At the DFT (r2SCAN) level, Fe9Pd9Pt8 (space group P4/m) shows a unit-cell volume of 370.5 Å³ and a number of atoms in the cell of 26.

According to DFT-PBE, ZrCr2Pd9 (space group I4/mmm) has a unit-cell volume of 372.0 Å³ and a number of atoms in the cell of 24.

According to r2SCANh, monoclinic Y2WO6 has a unit-cell volume (Z = 4) of 445.0 Å³ and a volume per atom of 12.36 Å³.

According to B1WC, Cd2MgSSe2 (space group P-3m1) has a unit-cell volume of 124.1 Å³ and a number of formula units Z of 1.

According to OFR2, BaLiN (space group I4mm) has a unit-cell volume of 112.2 Å³ and a number of formula units Z of 2.

According to DFT (r2SCAN), AgNbO3 (space group Pm-3m) has a unit-cell volume (Z = 1) of 62.15 Å³.

At the DFT (r2SCAN) level, K3FeMo2O9 (space group Cmcm) shows a unit-cell volume of 1069 Å³ and a number of atoms in the cell of 60.

According to DFT (r2SCAN), VCrMnRu (space group F-43m) has a unit-cell volume (16 atoms) of 215.5 Å³.

At the DFT-PBEsol level, Zn2TeSe (space group Cm) shows a unit-cell volume of 400.3 Å³ and a number of formula units Z of 4.

At the SevenNet-l3i5+D3(BJ) (machine-learned potential) level, Ag3PS4 (space group Pmn21) shows a unit-cell volume of 337.0 Å³ and a number of atoms in the cell of 16.

At the LAK level, HfSi5C4Ge2 (space group P3m1) shows a unit-cell volume (12 atoms) of 173.9 Å³.

According to r2SCAN+U, Ba2Co2O5 (space group Pnma) has a unit-cell volume (Z = 4) of 526.0 Å³ and a volume per atom of 14.61 Å³.

At the TM level, cubic MgTi2O4 shows a unit-cell volume (56 atoms) of 608.9 Å³ and a volume per atom of 10.87 Å³.

At the PET-OMat-S (machine-learned potential) level, Sr4Ca4Mg3Ag (space group P1) shows a unit-cell volume of 473.4 Å³ and a number of formula units Z of 1.

According to BEEF-vdW, Cu2AlGaO4 (space group P-6m2) has a unit-cell volume (16 atoms) of 175.4 Å³.

At the r2SCAN0 level, pyrope garnet Mg3Al2Si3O12 shows a unit-cell volume (160 atoms) of 1474 Å³.

At the DFT (r2SCAN) level, rhombohedral CuScO2 shows a unit-cell volume (hexagonal axes) of 152.5 Å³, a number of formula units Z of 3 and a volume per atom of 12.71 Å³.

According to r2SCAN+U, Mg2Mn2CrO8 (space group C2/m) has a unit-cell volume (26 atoms) of 283.9 Å³.

According to DFT (r2SCAN), SrYMn2O6 (space group P21/m) has a unit-cell volume of 221.6 Å³, a number of formula units Z of 2 and a volume per atom of 11.08 Å³.

At the r2SCAN+D3(BJ) level, Pd2AuCu (space group P4/mmm) shows a unit-cell volume (4 atoms) of 57.69 Å³ and a volume per atom of 14.42 Å³.

According to rev-vdW-DF2, SnTi2Te6 (space group P-31m) has a unit-cell volume of 272.2 Å³ and a number of atoms in the cell of 9.

According to DFT (r2SCAN), TbZrP2 (space group R-3m) has a unit-cell volume (hexagonal axes) of 246.0 Å³ and a number of atoms in the cell of 12.

At the DFT-PBEsol level, BaLi2SiTe3Se (space group Cm) shows a unit-cell volume of 460.7 Å³ and a number of atoms in the cell of 16.

At the DFT (r2SCAN) level, Pd8AuGe2 (space group Immm) shows a unit-cell volume of 338.6 Å³ and a number of atoms in the cell of 22.